NiInTeO6 (space group P42nm); r²SCAN+U; nearest neighbours (Te–O): 1.89 Å; nearest neighbours (Ni–O): 1.92 Å; nearest neighbours (In–O): 2.10 Å
V3Fe5 (space group Cmmm); r2SCAN; nearest neighbours (V–Fe): 2.50 Å; nearest neighbours (Fe–Fe): 2.52 Å
CaLa9Cr5Ti5O30 (space group P1); r²SCAN+U; nearest neighbours (Ti–O): 1.90 Å; nearest neighbours (Cr–O): 1.95 Å; nearest neighbours (La–O): 2.35 Å; nearest neighbours (Ca–O): 2.40 Å
C9H11NO3S (space group P-1); r²SCAN+rVV10; nearest neighbours (C–H): 1.08 Å; nearest neighbours (O–N): 1.22 Å; nearest neighbours (C–O): 1.44 Å; nearest neighbours (C–S): 1.82 Å
Ag4SnTe5 (space group I4/m); r²SCAN+rVV10; nearest neighbours (Ag–Te): 2.90 Å; nearest neighbours (Sn–Te): 2.93 Å
Na2AgRhF8 (space group Cmmm); r2SCAN; nearest neighbours (Rh–F): 1.90 Å; nearest neighbours (Ag–F): 2.01 Å; nearest neighbours (Na–F): 2.22 Å
PbAmF7 (space group P21); r2SCAN; nearest neighbours (Pb–F): 2.07 Å; nearest neighbours (Am–F): 2.26 Å
Cu3Si (space group Pmmm); r2SCAN; nearest neighbours (Cu–Cu): 2.49 Å; nearest neighbours (Cu–Si): 2.50 Å
Ba8P5 (space group C2/m); r²SCAN+rVV10; nearest neighbours (Ba–P): 3.06 Å
V2MnPd6 (space group C2/m); r2SCAN; nearest neighbours (Mn–Pd): 2.65 Å; nearest neighbours (V–Pd): 2.67 Å
BaZnGaAl2 (space group I4mm); r2SCAN; nearest neighbours (Zn–Al): 2.65 Å; nearest neighbours (Zn–Ga): 2.69 Å; nearest neighbours (Ba–Ga): 3.38 Å
UAsS (space group P4/nmm); r2SCAN; nearest neighbours (As–As): 2.76 Å; nearest neighbours (U–S): 2.86 Å
Y2Pt (space group Pnma); r2SCAN; nearest neighbours (Y–Pt): 2.81 Å
Ba2Cu3ScO6 (space group P4/mmm); r²SCAN+U; nearest neighbours (Cu–O): 1.81 Å; nearest neighbours (Sc–O): 2.31 Å; nearest neighbours (Ba–O): 2.74 Å
MgGa2SnN4 (space group I-42m); r2SCAN; nearest neighbours (Ga–N): 1.97 Å; nearest neighbours (Mg–N): 2.06 Å; nearest neighbours (Sn–N): 2.06 Å
Ca3Ga8Al3 (space group Immm); r2SCAN; nearest neighbours (Ga–Ga): 2.54 Å; nearest neighbours (Ga–Al): 2.63 Å; nearest neighbours (Ca–Ga): 3.09 Å
C17H18N2O3 (space group P-1); r²SCAN+rVV10; nearest neighbours (H–N): 1.01 Å; nearest neighbours (C–H): 1.08 Å; nearest neighbours (C–O): 1.23 Å; nearest neighbours (O–N): 1.23 Å; nearest neighbours (C–C): 1.38 Å; nearest neighbours (C–N): 1.38 Å
Sc4Cd3Al (space group P4/mmm); r2SCAN; nearest neighbours (Sc–Al): 2.96 Å; nearest neighbours (Sc–Cd): 3.03 Å
BaLaAlS4 (space group P21/m); r²SCAN+rVV10; nearest neighbours (Al–S): 2.23 Å; nearest neighbours (La–S): 2.91 Å; nearest neighbours (Ba–S): 3.11 Å
Y2MnNiAl4 (space group Amm2); r2SCAN; nearest neighbours (Ni–Al): 2.49 Å; nearest neighbours (Mn–Al): 2.58 Å; nearest neighbours (Y–Ni): 2.86 Å; nearest neighbours (Y–Mn): 2.87 Å
quadruple perovskite PrCu3Mn4O12 (space group Im-3); r²SCAN+U; nearest neighbours (Mn–O): 1.93 Å; nearest neighbours (Cu–O): 1.96 Å; nearest neighbours (Pr–O): 2.57 Å
MnRh5Ga4 (space group P4/mmm); r2SCAN; nearest neighbours (Rh–Ga): 2.54 Å; nearest neighbours (Mn–Rh): 2.66 Å
HfAuZn (space group P-62m); r2SCAN; nearest neighbours (Au–Zn): 2.63 Å; nearest neighbours (Hf–Au): 2.84 Å
Zr2IrGa3 (space group P63/mmc); r2SCAN; nearest neighbours (Ga–Ga): 2.58 Å; nearest neighbours (Ir–Ga): 2.60 Å; nearest neighbours (Zr–Ga): 3.01 Å